At the DFT-r2SCAN level, PdRhO3 (space group Cmmm) shows an interband part of Im ε(ω) at a photon energy of 0.5 eV of 29, an interband part of Im ε(ω) at a photon energy of 0.75 eV of 16, an interband part of Im ε(ω) at a photon energy of 1 eV of 7.6, an interband part of Im ε(ω) at a photon energy of 1.25 eV of 6.5, an interband part of Im ε(ω) at a photon energy of 1.5 eV of 5.4 and an interband part of Im ε(ω) at a photon energy of 2 eV of 8.4.

According to DFT-r2SCAN, Sr4Zn2In (space group R-3m) has an interband part of Im ε(ω) at a photon energy of 3 eV of 4.4 and an interband part of Im ε(ω) at a photon energy of 5 eV of 4.0.

According to DFT-r2SCAN, ZrCo4Pd (space group No. 216) has an interband part of Im ε(ω) at a photon energy of 0.5 eV of 78, an interband part of Im ε(ω) at a photon energy of 0.75 eV of 56, an interband part of Im ε(ω) at a photon energy of 1 eV of 57, an interband part of Im ε(ω) at a photon energy of 1.25 eV of 50, an interband part of Im ε(ω) at a photon energy of 1.5 eV of 41 and an interband part of Im ε(ω) at a photon energy of 2 eV of 22.

According to DFT-r2SCAN, MgZr5Zn6 (space group No. 71) has an interband part of Im ε(ω) at a photon energy of 3 eV of 14 and an interband part of Im ε(ω) at a photon energy of 5 eV of 6.4.